compound & symmetry & theory & net magnetic moment [μB/formula unit] \\
\hline
Ba18BiV11O48 & Cm & r²SCAN & 0.00 \\